Task: estimate the DD-r2SCANH with spin-orbit coupling result for CaSb₂F₁₂ in R3̄.
Answer: theoretical band gap 11.3 eV

Task: estimate the r2SCAN+rVV10 with independent particles and HSE06's gap, at 589 nm result for CaTeF6 in P1 (gap: HSE06, wavelength: 589, thickness: 500).
Answer: n at 589 nm (for ħω < direct E_g) 1.61 and refractive-index anisotropy Δn at 589 nm (when below the direct energy gap) 0.095

Q: What does r²SCAN give for the potassium molybdenum germanide K₂MoGe₂ in R3̄?
A: The mass density is 3.62 g/cm³, the energy relative to the most stable decomposition products is 419 meV per atom, the E_coh is 2.83 eV per atom and the electronic density of states at the Fermi level N(E_F) is 0.38 per eV per atom.

Q: What does r²SCAN give for the titanium palladium zinc hydride TiPd₃Zn₂H in Cmmm?
A: The volume per atom is 13 A^3/atom.

Q: What does TPSS give for rock salt CaTe in Fm3̄m (under biaxial strain of -1% in the (111) plane)?
A: The theoretical minimum vertical band gap is 2.646 eV.

Task: estimate the optB88-vdW result for InGaS2 in P63mc (remark: doubtful: it includes the strain energy of another functional's geometry).
Answer: formation enthalpy -0.7 eV per atom

Task: estimate the r²SCAN result for Cs₂TeF₆ in Fm3̄m.
Answer: mass density 4.19 g/cm³ and E_coh 3.58 eV per atom

Q: What does r2SCAN+rVV10 give for the barium mercury oxide BaHg₂O₂ in C2/m?
A: The formation enthalpy is -1.4 eV per atom.

Q: What does r²SCAN give for HfSbTe in P4/nmm?
A: The formation enthalpy is -0.5 eV per atom.

Q: What does r²SCAN give for cubic BAs in F4̄3m (P = 6 GPa)?
A: The m_h* (harmonic average over directions) is 0.220 m₀.

Task: estimate the r2SCAN+U result for ilmenite-type NiMnO₃ in R3̄.
Answer: largest atom-resolved magnetic moment 2.57 μ_B, μ_0M_s 0.25 T and energy gain of the FM state over the most stable alternative spin configuration -62 meV per magnetic atom
In experiments on NiMnO3 (R-3), the ordered moment is 2.2 μB (for Mn, neutron diffraction) and the saturation magnetisation is 0.126 T (ilmenite, 298 K).

Task: estimate the PBEsol result for the scandium nickel silicide ScNi₂Si₂ in I4/mmm.
Answer: softest optical mode frequency at q = 0 (negative if unstable) 171.9 cm^-1